First-principles data

Calculations on GaBP2 in R3m with LDA (remark: doubtful: the gap is so narrow that the bands may be inverted) yield an orientationally averaged effective hole mass (harmonic average) of 0.254 m_e. Calculations on orthorhombic Lu4IrAu3 in Pmm2, orthorhombic (non-spin-polarized) with r2SCAN yield a mass density of 14.23 g/cc, an E_coh per atom of 5.28 eV per atom and a DOS at EF of 0.466 per eV per atom. Calculations on hexagonal RuIr in P-6m2, hexagonal with PET-OMAD-S (machine-learned potential) yield an E_f of -0.02 eV per atom. Calculations on rhombohedral Li2PtCd2 in R-3m, rhombohedral (wavelength: 633, thickness: 10) with r2SCAN yield a smallest principal plasma frequency ħω_p of 5.57 eV, a reflectivity at 633 nm of 79 %, a Q_LSP (−ε′/ε″) at 633 nm of 1.70, a CIE L* of 90, an a* of -1 and a yellowness (b*) of 13. With PBEsol, we obtain for trigonal ordered Sc0.5Al0.5N in P3m1, trigonal (at the lattice parameters of GaAlN2) an orientationally averaged effective hole mass (harmonic average) of 1.838 m_e. With r2SCAN+rVV10, we obtain for tetragonal UNiSb2 in P4/nmm, tetragonal a magnetic moment of 0.00 Bohr magnetons per atom. With HSE06, we obtain for rutile germania a theoretical band gap of 3.56 eV. In experiments on it, the band gap is 4.68 eV (rutile). With LDA, we obtain for rhombohedral AlBNAs in R3m, rhombohedral a min. optical phonon freq. at Γ (imag. as negative) of 153.5 1/cm. With mBJ, we obtain for anti-CdCl2-type caesium oxide in R-3m, rhombohedral (at a pressure of 1.5 GPa) (remark: doubtful) a conduction-band effective mass of 0.45 m_e. Calculations on tetragonal ordered Cd0.5Zn0.5S in P-4m2, tetragonal (at the lattice parameters of CdZnSe2) with PBE yield a conduction-band effective mass of 0.12 m_e. Calculations on orthorhombic NbW3S8 in Pmm2, orthorhombic (+3.6% equibiaxial strain in (010), other strain components zero) with PBE+D3(BJ) yield a theoretical band gap of 0.00 eV. Calculations on tetragonal NiCuAl2 in P4/mmm, tetragonal with r2SCAN yield an E_f of -0.46 eV per atom. With r2SCAN+U+rVV10, we obtain for monoclinic CrXeF6 in P2_1/c, monoclinic a maximum magnetic moment on an individual atom of 1.56 μ_B, a magnetization of 0.00 T and a FM stabilisation energy against the most favourable competing order of -2 meV per magnetic atom. Calculations on monoclinic Sr2BN2(N3) in C2/m, monoclinic with HSE06, of the electrons alone, at long wavelengths yield a birefringence magnitude of 0.382 and a refr. index of 1.730. With r2SCAN, we obtain for hexagonal NaLi2Ba3F9 in P6_3/mmc, hexagonal a V/N of 13.3 Å3/atom. With PBE, we obtain for orthorhombic Be8Er3Mn2Rh in Immm, orthorhombic an a of 3.852 Å, a b-axis length of 8.325 Å and a cell parameter along the c axis of 11.98 Å.